{"compound": "scandium aluminum nitride ScAlN2", "space_group": "P-4m2, No. 115", "method": "PET-OMat-S (machine-learned potential)", "cell volume V [Å³]": 50.33, "number of formula units Z": 1}
{"compound": "Ba2BiSbO6", "space_group": "Fm-3m, No. 225", "method": "r²SCAN", "cell volume V [Å³]": 632.8, "number of formula units Z": 4, "volume per atom [Å³]": 15.82}
{"compound": "magnesium zinc nitride Mg2ZnN2", "space_group": "I4/mmm, No. 139", "method": "GGA-PBEsol", "cell volume V [Å³]": 118.5, "number of formula units Z": 2}
{"compound": "TiNiRhSn", "space_group": "F-43m", "method": "r²SCAN", "cell volume V (Z = 4) [Å³]": 238.9}
{"compound": "Ga3P2As", "space_group": "Cc, No. 9", "method": "PET-OMat-S (machine-learned potential)", "cell volume V [Å³]": 522.7, "number of atoms in the cell": 24}
{"compound": "SnGe5", "space_group": "C2/m", "method": "LDA", "cell volume V (24 atoms) [Å³]": 565.9}
{"compound": "Si5O(PO4)6", "space_group": "R-3, No. 148", "method": "r²SCAN", "cell volume V (hexagonal axes) [Å³]": 1297, "number of atoms in the cell": 108, "volume per atom [Å³]": 12.01}
{"compound": "K2CdBr2Cl2", "space_group": "C2/m", "method": "PET-OMAD-S (machine-learned potential)", "cell volume V [Å³]": 418.0, "number of formula units Z": 2, "volume per atom [Å³]": 29.85}
{"compound": "YW2Si2", "space_group": "I4/mmm", "method": "r²SCAN", "cell volume V (Z = 2) [Å³]": 175.2}
{"compound": "K4CdAsP", "space_group": "R3m, No. 160", "method": "r²SCAN", "cell volume V (hexagonal axes) [Å³]": 782.5, "number of formula units Z": 3, "volume per atom [Å³]": 37.26}
{"compound": "Sb2TeS2", "space_group": "R3m, No. 160", "method": "rev-vdW-DF2", "cell volume V (hexagonal axes, 15 atoms) [Å³]": 402.4, "volume per atom [Å³]": 26.83}
{"compound": "VWCN", "space_group": "Pmm2, No. 25", "method": "GGA-PBE", "cell volume V [Å³]": 38.67, "number of atoms in the cell": 4, "volume per atom [Å³]": 9.667}
{"compound": "GaAlNP", "space_group": "P3m1, No. 156", "method": "HSE", "cell volume V [Å³]": 121.6, "number of formula units Z": 2}
{"compound": "ordered Ga0.5In0.5BN2", "space_group": "P2/m, No. 10", "method": "GGA-PBEsol", "cell volume V (8 atoms) [Å³]": 89.55}
{"compound": "BaSrMgWO6", "space_group": "F-43m", "method": "r²SCAN", "cell volume V (Z = 4) [Å³]": 515.2}
{"compound": "scandium gallium aluminum oxide Sc2GaAlO6", "space_group": "R3m, No. 160", "method": "HSE06+D3", "cell volume V (hexagonal axes) [Å³]": 314.1, "number of formula units Z": 3}
{"compound": "intermetallic WPd2", "space_group": "Immm, No. 71", "method": "TM", "cell volume V [Å³]": 88.51, "number of formula units Z": 2, "volume per atom [Å³]": 14.75}
{"compound": "Mn2ZnN", "space_group": "Cmcm", "method": "r²SCAN", "cell volume V [Å³]": 187.8, "number of atoms in the cell": 16}
{"compound": "CaLu2O4", "space_group": "Fd-3m", "method": "AM05", "cell volume V [Å³]": 836.0, "number of atoms in the cell": 56}
{"compound": "Sn2STe", "space_group": "R-3m", "method": "PW91", "cell volume V (hexagonal axes, 12 atoms) [Å³]": 341.9}
{"compound": "BaAl2Se4", "space_group": "Cccm", "method": "r²SCAN", "cell volume V (28 atoms) [Å³]": 819.6}
{"compound": "SmZrF7", "space_group": "P21", "method": "r²SCAN", "cell volume V [Å³]": 291.1, "number of formula units Z": 2, "volume per atom [Å³]": 16.17}
{"compound": "Li2GeSe3", "space_group": "Imm2, No. 44", "method": "SevenNet-0 (machine-learned potential)", "cell volume V (12 atoms) [Å³]": 292.8}
{"compound": "VNb5N6", "space_group": "R32", "method": "OFR2", "cell volume V (hexagonal axes) [Å³]": 374.9, "number of atoms in the cell": 36}
{"compound": "podlesnoite (BaCa2(CO3)2F2)", "method": "r²SCAN", "cell volume V [Å³]": 686.9, "number of formula units Z": 4, "volume per atom [Å³]": 13.21}
{"compound": "HgSiN2", "space_group": "P3m1", "method": "PET-MAD-S 1.6 (machine-learned potential)", "cell volume V [Å³]": 49.10, "number of atoms in the cell": 4}
{"compound": "beta-YF3-type LuF3", "method": "r²SCAN", "cell volume V [Å³]": 185.4, "number of formula units Z": 4}
{"compound": "manganese oxide Mn5O8", "space_group": "C2/m, No. 12", "method": "GGA-PBEsol", "cell volume V (26 atoms) [Å³]": 259.6}
{"compound": "zinc indium gallium oxide Zn5InGaO8", "space_group": "P21/m, No. 11", "method": "r²SCAN", "cell volume V (30 atoms) [Å³]": 354.3, "volume per atom [Å³]": 11.81}
{"compound": "samarium ruthenium germanide SmRuGe", "space_group": "Pnma, No. 62", "method": "r²SCAN", "cell volume V (12 atoms) [Å³]": 231.4}
{"compound": "beryllium zinc telluride BeZnTe2", "space_group": "R3m, No. 160", "method": "PBEsol+D3(BJ)", "cell volume V (hexagonal axes) [Å³]": 288.0, "number of atoms in the cell": 12}
{"compound": "actinium palladium hydride Ac3Pd4H12", "space_group": "Im-3m, No. 229", "method": "r²SCAN", "cell volume V (38 atoms) [Å³]": 462.1}